DFT results

trigonal TiPt₃S₈ (#164) was studied in HSE06+D3(BJ), where its volume of the unit cell equals 211.0 Å³ and its number of atoms in the cell equals 12.
Within r2SCAN, tetragonal Ir₄Co₅ (#139) is found to have a volume of the unit cell of 224.5 Å³, a number of formula units Z of 2 and a volume per atom of 12.47 Å³.
Within PBEsol, calcite-type FeBO₃ is found to have a volume of the unit cell (hexagonal axes, Z = 6) of 263.9 Å³ and a volume per atom of 8.796 Å³.
rhombohedral CaAgZn₂ (#166) was studied in r2SCAN+SOC, where its volume of the unit cell (hexagonal axes, Z = 3) equals 255.6 Å³.
Within PBE, hexagonal HCdSeCl (#186) is found to have a volume of the unit cell (Z = 2) of 196.1 Å³ and a volume per atom of 24.51 Å³.
Within mBEEF, Nb3Ru (Pm-3n) is found to have a volume of the unit cell (8 atoms) of 133.0 Å³.
cubic FeNi (#221) was studied in EAM (force field), where its volume of the unit cell equals 23.13 Å³, its number of atoms in the cell equals 2 and its volume per atom equals 11.56 Å³.
Within PBEsol, monoclinic Pt₅CoSi₂Ge (#6) is found to have a volume of the unit cell of 126.7 Å³ and a number of formula units Z of 1.
Within r2SCAN, orthorhombic CaGa₆Al₂ (#71) is found to have a volume of the unit cell of 351.2 Å³ and a number of atoms in the cell of 18.
trigonal Pb₂Te₇O₁₆ (#143) was studied in HSE06, where its volume of the unit cell equals 510.2 Å³ and its number of formula units Z equals 1.
Within LDA, trigonal Pb₃Si₃C₂ (#156) is found to have a volume of the unit cell of 144.4 Å³ and a number of formula units Z of 1.
Within SevenNet-l3i5 (machine-learned potential), HfMoSi (Pnma) is found to have a volume of the unit cell of 199.9 Å³ and a number of formula units Z of 4.
Within PBEsol, rhombohedral InGa₄N₂As₃ (#160) is found to have a volume of the unit cell (hexagonal axes, 30 atoms) of 564.1 Å³ and a volume per atom of 18.80 Å³.
trigonal Ge₃S₂Se (#164) was studied in PBE, where its volume of the unit cell (Z = 1) equals 129.1 Å³.
Within PET-OMat-S (machine-learned potential), trigonal NaLiHg₂Te₂ (#164) is found to have a volume of the unit cell of 168.7 Å³ and a number of formula units Z of 1.
trigonal Ti₃AuCN (#164) was studied in r2SCAN, where its volume of the unit cell (12 atoms) equals 148.2 Å³.
hexagonal ZrMn₆GaPb₅ (#187) was studied in PBEsol (remark: not the ground state), where its volume of the unit cell (Z = 1) equals 226.6 Å³.
Within PBEsol, trigonal Sr₃CdIn₂Al₆Sb₃ (#157) is found to have a volume of the unit cell of 411.2 Å³ and a number of formula units Z of 1.
monoclinic In₄Al₂P₃Sb₃ (#8) was studied in r2SCAN, where its volume of the unit cell equals 674.0 Å³, its number of atoms in the cell equals 24 and its volume per atom equals 28.08 Å³.
tetragonal Hf₁₁Ge₅O₃₂ (#81) was studied in HSE06, where its volume of the unit cell equals 514.1 Å³ and its number of formula units Z equals 1.
monoclinic CdZnW₂O₈ (#3) was studied in SevenNet-l3i5 (machine-learned potential), where its volume of the unit cell equals 149.3 Å³, its number of atoms in the cell equals 12 and its volume per atom equals 12.45 Å³.
Within PBEsol, tetragonal Y₃Rh₂Au (#123) is found to have a volume of the unit cell of 122.3 Å³, a number of formula units Z of 1 and a volume per atom of 20.39 Å³.
Within PBE, orthorhombic TiSnP₂N₆ (#44) is found to have a volume of the unit cell of 272.9 Å³ and a number of atoms in the cell of 20.
Within r2SCAN+rVV10, rhombohedral Y₃AlN₄ (#166) is found to have a volume of the unit cell (hexagonal axes) of 311.3 Å³ and a number of atoms in the cell of 24.